formula & space group & method & remark & magnetic moment [μB per formula unit] \\
\hline
V$_2$Hf$_2$S$_5$Se$_3$ & Pm & LDA & another spin order may be lower & 2.07 \\
ScCrTeO$_6$ & P321 & r2SCAN & the magnetic order is undecided & 1.00 \\
MoCr$_{22}$C$_6$ & Fm$\bar{3}$m & r2SCAN & - & 0.00 \\
Cr5Ge3 & I4/mcm & rev-vdW-DF2 & in its own antiferromagnetic order & 0.00 \\
VCd & P21/m & mBEEF & - & 0.37 \\
WAl4 & Cm & r2SCAN & - & 0.00 \\
La$_3$B$_2$N$_4$ & Immm & r2SCAN+rVV10 & - & 0.00 \\
TlHg$_2$SbF$_6$ & P$\bar{3}$1m & r2SCAN+rVV10 & - & 0.00 \\
ScAl$_{26}$P$_{27}$ & F$\bar{4}$3m & B3LYP & - & 0.00 \\
Na4Al3I13 & R3m & PBE & - & 0.00 \\
CaMnF6 & R-3 & HSE06 & doubtful: it relaxed to a cell whose proportions differ from the given one's by over 8% & 3.00 \\
Fe$_2$TiO$_5$ & C2/c & r2SCAN & - & 0.00 \\
Nb4MoSiP2 & I4/mcm & r2SCAN & - & 0.00 \\
MnGeP2 & I-42d & rev-vdW-DF2 & in its own antiferromagnetic order & 0.00 \\
Pd$_6$HgTe$_2$ & I4mm & r2SCAN+rVV10 & - & 0.00 \\
GaAl$_4$ & R$\bar{3}$m & revTPSS & - & 0.00 \\
Y$_{12}$O$_{11}$(O$_2$)$_7$ & P1 & r2SCAN+rVV10 & - & 0.00 \\
CuWO$_4$ & P2$_1$ & r2SCAN & - & 0.00 \\
Ba$_2$VRuO$_6$ & P4/mmm & LDA & doubtful; another spin order may be lower & 0.86 \\
LiYRh$_4$H & F$\bar{4}$3m & PBEsol & - & 0.00 \\
γ-TeO$_2$ & - & r2SCAN & - & 0.00 \\
Na$_2$MnRuO$_6$ & P2$_1$/c & r2SCAN+U & - & 1.06 \\
ScFeGe & P$\bar{6}$2m & r2SCAN & - & 0.00 \\
NaH$_2$Se(SeH) & P2$_1$ & r2SCAN & - & 0.00 \\